| Formula | Space group | Theory | Calculated minimum vertical gap between the valence and conduction bands [eV] | Density ρ [g/cc] | Decomposition energy ΔEd (compound minus competing phases) [meV per atom] |
|---|---|---|---|---|---|
| Ge₅Si | Imm2, No. 44 | HSE | 1.27 | 4.84 | 6 |